First-principles data

r2SCAN+rVV10 predicts that PdSb$_2$Sr (Cmcm) has an electrons per atom (filled shells, Pd 4d) of 9.4, a band centre from the Fermi level (filled shells, Pd 4d) of -3.54 eV, an electrons per atom (filled shells, Sb 5s) of 1.7, a band centre from the Fermi level (filled shells, Sb 5s) of -9.56 eV, an electrons per atom (filled shells, Sb 5p) of 3.8 and a band centre from the Fermi level (filled shells, Sb 5p) of -3.18 eV.
r2SCAN with HSE06 band edges predicts that In on Zn's site in cubic ZnIn2S4 (Fd-3m) has a transition level above valence band (+1/0) of 2.35 eV and a transition level below conduction band (+1/0) of 0.01 eV.
r2SCAN+U predicts that CuFeLa$_2$O$_6$ (R$\bar{3}$) has a volume of 11.8 Å³ per atom.
PET-OMAD-S (machine-learned potential) predicts that a calcium-on-tantalum substitution (3-fold site) in ε-NTa (P$\bar{6}$2m) (1/18 substitution) has a substitution energy of 1.67 eV.
optPBE-vdW predicts that Hg3GeO4 (P1) has a lowest optical phonon at the zone centre (negative if imaginary) of 40.61 cm⁻¹.
r2SCAN + spin-orbit coupling predicts that Ba$_2$Cr$_2$CsH$_{11}$ (I4/mmm) has an orbital moments (spins along c, Cr) of -0.023 μB.
r2SCAN meta-GGA gives Pd$_4$Ti$_3$Zn$_4$ (Immm) an energy of formation of -0.50 eV per atom.
SevenNet-0 (machine-learned potential) gives CoIrSb2Te2 (P21) a volume of 21.9 Å³ per atom.
r2SCAN meta-GGA predicts that a random substitutional alloy of Mg$_2$Ge$_{0.886}$Si$_{0.114}$ (Fm$\bar{3}$m) has a mean nearest neighbour distances (Mg–Ge) of 2.76 Å and a mean nearest neighbour distances (Mg–Si) of 2.75 Å.
r2SCAN meta-GGA predicts that Sr2Zn4GaSn3 (P-4m2) has an absorption of a small sphere in water (400 to 700 nm) of 11 μm²/μm³ and an absorption of a small sphere in water (700 to 1350 nm) of 6.4 μm²/μm³.
r2SCAN+rVV10 gives BaGaRh (P4/nmm) an elastic constant (C11) of 98.6 GPa, an elastic constant (C12) of 39.5 GPa, an elastic constant (C13) of 15.4 GPa, an elastic constant (C33) of 23.3 GPa, an elastic constant (C44) of 10.6 GPa and an elastic constant (C66) of 41.9 GPa.
r2SCAN shifted to the HSE06 gap gives MoO$_{10}$Pu$_4$ (R$\bar{3}$m) a refractive index at long wavelengths of 2.58, an electronic permittivity of 6.67, a refractive index at 589 nm of 2.96, a birefringence at long wavelengths of 0.159, a birefringence at 589 nm of 0.526 and an onset of direct absorption at 1 per μm of 1.76 eV.
r2SCAN meta-GGA gives La$_2$O$_7$TaY (Cmcm) a volume of 14.6 Å³ per atom.
LMBJ predicts that As$_2$F$_2$O$_6$Zr (P$\bar{3}$m1) (ε_[0001] = +1.2%, uniaxial) has a calculated smallest direct gap of 5.767 eV.
HSE06 + spin-orbit coupling gives ordered Bi$_2$Se$_{0.5}$S$_{2.5}$ (C2/m) a undoped conductivity over relaxation time (best conducting, 300 K) of 0.0019 ×10¹⁸ per Ω m s, a undoped conductivity over relaxation time (best conducting, 600 K) of 0.40 ×10¹⁸ per Ω m s, a undoped conductivity over relaxation time (best conducting, 900 K) of 2.9 ×10¹⁸ per Ω m s, a undoped conductivity over relaxation time (second, 300 K) of 0.00085 ×10¹⁸ per Ω m s, a undoped conductivity over relaxation time (second, 600 K) of 0.21 ×10¹⁸ per Ω m s and a undoped conductivity over relaxation time (second, 900 K) of 1.7 ×10¹⁸ per Ω m s.
r2SCAN meta-GGA predicts that MgNiPdIn (F-43m) has a permittivity at 633 nm (ε1) of -2.4 and a permittivity at 633 nm (ε2) of 12.
r2SCAN meta-GGA gives the (001) surface of LiMnH3 (Pmmn) a surface energy of 0.56 J/m².
r2SCAN+D3(BJ) predicts that a two-dimensional crystal of BrGaS (Pmn2$_1$) (3-layer) has a cleavage energy of 0.23 J/m².
r2SCAN+rVV10 predicts that LiB$_3$O$_5$(100) (Pna2$_1$) on top of LaAlO$_3$(110) (Pm$\bar{3}$m) has a work of separation of 1.53 J/m², a shortest distance across of 1.44 Å and an interface dipole of 0.146 eV.
r2SCAN+rVV10 gives As$_2$Cd$_2$Sr (P$\bar{3}$m1) an energy above hull of 0.0 meV/atom, a cohesive energy of 2.93 eV/atom and a density of 6.04 g/cm³.
r2SCAN meta-GGA predicts that WFeP (Pnma) has a volume of 11.9 Å³ per atom.
r2SCAN+D4 predicts that NaNO2 (Imm2) has an elastic constant C33 of 74.9 GPa, an elastic constant C44 of 15.7 GPa and an elastic constant C66 of 10.0 GPa.
r2SCAN+rVV10 gives Hg2PaF7 (Cc) a nearest neighbours (Pa–F) of 2.10 Å and a nearest neighbours (Hg–F) of 2.16 Å.
HSE06 hybrid DFT gives the C54-TiSi$_2$(311) ∥ Si(111) interface (remark: an idealized interface; the same calculation in r2SCAN failed its lab check) an electron barrier of 0.42 eV and a hole barrier of 0.73 eV.